Calculated properties

alluaudite-type AgCo$_{3}$(HPO$_{4}$)$_{2}$(PO$_{4}$); r2SCAN+U; average Bader volume of Ag 17.6 Å³; average Bader volume of Co 9.4 Å³; average Bader volume of H 1.2 Å³; average Bader volume of P 2.8 Å³; average Bader volume of O 13.4 Å³
trigonal yttrium scandium nitride (YSc$_{2}$N$_{3}$) (space group P$\bar{3}$m1, no. 164); r2SCAN meta-GGA; average Bader volume of Y 12.3 Å³; average Bader volume of Sc 9.0 Å³; average Bader volume of N 14.8 Å³
orthorhombic cobalt tantalum selenide (CoTa$_{2}$Se$_{5}$) (space group Cmcm, no. 63); r2SCAN+rVV10; average Bader volume of Co 12.2 Å³; average Bader volume of Ta 13.1 Å³; average Bader volume of Se 27.6 Å³
tetragonal magnesium zinc chromium nitride (Mg$_{2}$ZnCrN$_{4}$) (space group I$\bar{4}$2m, no. 121); r2SCAN meta-GGA; average Bader volume of Mg 5.2 Å³; average Bader volume of Zn 11.4 Å³; average Bader volume of Cr 7.6 Å³; average Bader volume of N 16.1 Å³
tetragonal intermetallic Mg$_{5}$Zn$_{4}$Al$_{4}$ (space group I4/m, no. 87); r2SCAN meta-GGA; average Bader volume of Mg 7.7 Å³; average Bader volume of Zn 32.5 Å³; average Bader volume of Al 16.6 Å³
Mn3GeO4 (space group Pmn21); r2SCAN+U; average Bader volume of Mn 12.2 Å³; average Bader volume of Ge 17.2 Å³; average Bader volume of O 14.2 Å³
monoclinic lutetium metaphosphate (LuP₃O₉) (space group Cc); r2SCAN meta-GGA; average Bader volume of Lu 12.0 Å³; average Bader volume of P 2.8 Å³; average Bader volume of O 17.4 Å³
NaCo(CO3)(PO4) (space group P21); r2SCAN+U; average Bader volume of Na 9.0 Å³; average Bader volume of Co 7.0 Å³; average Bader volume of C 3.3 Å³; average Bader volume of P 2.8 Å³; average Bader volume of O 15.3 Å³